Crystal, Space group, Functional, Remark, Magnetic moment [μB/formula unit]
ScWAs3, Cm, r²SCAN+rVV10, -, 0.00
intermetallic BaFe2Ga5, "Immm, #71", DFT (PBEsol), another spin order may be lower, 2.40